1. Te6BrCl2 (Cm, No. 8): HSE06+D3 cell volume (Z = 4) 1089 Å³, volume per atom 30.24 Å³
2. Mo3Fe3Ga2 (R-3m): DFT-PBEsol cell volume (hexagonal axes, Z = 3) 312.1 Å³